Calculated properties

[PET-MAD-S 1.6 (machine-learned potential)] Ta2NbAu (space group P4/mmm): unit cell volume (Z = 1) = 70.63 Å³
[r2SCAN meta-GGA] BaPd2Ge (space group Pmmn): unit cell volume = 188.9 Å³, number of atoms in the cell = 8, volume per atom = 23.61 Å³
[HSE06 hybrid DFT] AuBiO2 (space group P21/m): unit cell volume = 142.8 Å³, number of formula units Z = 2, volume per atom = 17.84 Å³
[DFT (PBEsol)] RbKLi2Cd2Te4 (space group C222): unit cell volume = 613.1 Å³, number of atoms in the cell = 20
[MS-B86bl] MgHg3SeSTe2 (space group Cm): unit cell volume = 494.5 Å³, number of formula units Z = 2
[r²SCAN+D3(BJ)] SnPtS2Se2 (space group C2/m): unit cell volume = 532.6 Å³, number of atoms in the cell = 24
[DFT (PBEsol)] Hf4Pd (space group I4/mmm): unit cell volume (10 atoms) = 198.4 Å³, volume per atom = 19.84 Å³
[TPSS] HIrS2 (space group R3m): unit cell volume (hexagonal axes) = 205.5 Å³, number of atoms in the cell = 12, volume per atom = 17.13 Å³